Computed values

Task: estimate the GGA-PBEsol result for a neutral Cu monovacancy (VCu) in cubic Cu$_4$PdTa (F-43m) (24-atom supercell).
Answer: electronic density of states near the Fermi level (within about 0.4 eV) 0.445 states/eV per atom

Q: What does HSE06+SOC give for tetragonal As$_4$BeSn$_2$Zn (I-4)?
A: The 600 K thermoelectric power (TEP) without doping is -364 μV K⁻¹ and the 900 K thermoelectric power (TEP) without doping is -190 μV K⁻¹.

Task: estimate the HSE06+SOC result for holes in BaAg2SiTe2Se2 (C2).
Answer: thermopower S with 1e+18 carriers/cm³ at 900 K 500 μV K⁻¹, thermopower S with 1e+19 carriers/cm³ at 900 K 313 μV K⁻¹ and thermopower S with 1e+20 carriers/cm³ at 900 K 138 μV K⁻¹

Q: What does r²SCAN give for orthorhombic CoLa$_2$P (Amm2) (remark: metallic, and in good metals electrons carry most of the heat)?
A: The ratio of bulk to shear moduli (K/G) is 1.87, the longitudinal wave velocity is 3.91 km s⁻¹, the speed of sound (transverse waves) is 2.18 km s⁻¹, the average acoustic velocity is 2.43 km s⁻¹, the θ$_D$ is 250 K and the theoretical minimum κ$_L$ is 0.55 W/(m·K).

Q: What does AM05 give for trigonal BaO$_6$PtSe (P312)?
A: The one-third of the trace of the high-frequency dielectric tensor is 4.640, the static refractive index n(0) averaged over directions is 2.154 and the signed birefringence (n$_ε$ − n$_ω$) is -0.445.

Q: What does r2SCAN+rVV10 give for rhombohedral Rb$_3$Sc$_3$Se$_8$U (R-3m)?
A: The E_above_hull is 4 meV atom⁻¹, the crystal binding energy relative to isolated atoms is 4.65 eV atom⁻¹, the mass density is 4.75 g/cm3 and the spin-orbit-corrected formation energy per atom is -1.805 eV atom⁻¹.

Task: estimate the r2SCAN+rVV10 result for monoclinic Cd$_6$K$_{12}$Te$_{11}$ (Cm).
Answer: mass density 3.88 g/cm3, energy above the convex hull of competing phases 38 meV atom⁻¹ and crystal binding energy relative to isolated atoms 2.58 eV atom⁻¹

Task: estimate the r2SCAN+rVV10 result for KTbS$_2$ (10-14) covered by Au$_2$O$_3$ (110).
Answer: ideal work of separation 2.72 J m⁻², shortest film–substrate distance 2.25 Å and interface dipole potential step ΔV 1.73 eV

Q: What does HSE06+SOC give for orthorhombic Li$_3$NaSi$_6$ (Pnma)?
A: The intrinsic a-axis conductivity per unit relaxation time (σ$_a$/τ) at T = 300 K is 0.00040 ×10¹⁸ per Ω m s, the intrinsic a-axis conductivity per unit relaxation time (σ$_a$/τ) at T = 600 K is 0.088 ×10¹⁸ per Ω m s, the intrinsic a-axis conductivity per unit relaxation time (σ$_a$/τ) at T = 900 K is 0.61 ×10¹⁸ per Ω m s, the undoped electrical conductivity over relaxation time along the b axis at 300 K is 0.00026 ×10¹⁸ per Ω m s, the undoped electrical conductivity over relaxation time along the b axis at 600 K is 0.069 ×10¹⁸ per Ω m s and the undoped electrical conductivity over relaxation time along the b axis at 900 K is 0.57 ×10¹⁸ per Ω m s.

Q: What does r²SCAN give for rhombohedral Co$_3$NiSb$_{12}$ (R-3)?
A: The shear modulus is 57.2 GPa, the Young's modulus (Y) is 141 GPa, the Poisson's ratio ν is 0.23, the mass density is 7.50 g/cm3, the K is 88.1 GPa and the Ranganathan–Ostoja-Starzewski anisotropy index is 0.16.

Task: estimate the r²SCAN result for monoclinic AmF$_7$K$_2$ (C2/c).
Answer: 2p orbital population per F atom (occupied states) 5.5 and occupied F 2p band centre relative to the VBM -1.66 eV

Q: What does r2SCAN+rVV10 give for HfTe (P4/nmm)?
A: The calculated E$_g$ (with SOC) is 0.00 eV.

Task: estimate the G0W0 from r2SCAN result for orthorhombic C$_5$Ni$_2$Th$_4$ (Pmmm).
Answer: τ$_e$ at 2 eV (G₀W₀) 7.5 fs, G0W0 electron inelastic scattering length at 2 eV 1.9 nm, G0W0 electron inelastic scattering length at 5 eV 0.4 nm, G0W0 quasiparticle lifetime of holes 2 eV below the Fermi level 4.1 fs and hole IMFP at 2 eV (G0W0) 0.8 nm

Q: What does GGA-PBEsol give for trigonal C$_2$GeSi$_2$Sn (P3m1)?
A: The calculated energy gap is 0.00 eV.

Q: What does r²SCAN give for the (001) surface plane of monoclinic Ge$_2$N$_2$Sr$_3$ (P2$_1$/m) (outermost layer Sr (out of SrGe), subsurface N, Ge (out of SrGe) and Sr)?
A: The surface energy is 1.18 J m⁻².

Task: estimate the r²SCAN result for YNiIr2Al4 (R-3m).
Answer: ħω_p 4.56 eV, v$_F$,rms 5.01 ×10⁵ m/s, ρλ 14.4 ×10⁻¹⁶ Ω m², ħω_p,min 2.91 eV, maximum Drude plasma frequency 5.19 eV and best-axis ρλ 12.2 ×10⁻¹⁶ Ω m²